Computed values

La2PdAuAg4 [#1], ordering with P1 symmetry, 67% of pairs unlike
functional: SOGGA
remark: doubtful: it includes the strain energy of another functional's geometry
E − E(C2 ordering): 1.895 meV atom⁻¹